crystal & symmetry & theory & result \\
\hline
delta3-molybdenum mononitride & - & MACE-MPA-0 (machine-learned potential) & cell volume (16 atoms) 159.2 Å³ \\
Zr12Pb5C8 & P63/mmc & r²SCAN & unit cell volume 869.5 Å³; number of atoms in the cell 50 \\
SrRu$_2$Te$_5$ & P2$_1$/c, no. 14 & r²SCAN & unit cell volume 2162 Å³; number of atoms in the cell 80 \\
MnAu$_6$Al$_2$ & C2/m, no. 12 & r²SCAN & volume of the conventional unit cell (18 atoms) 298.3 Å³ \\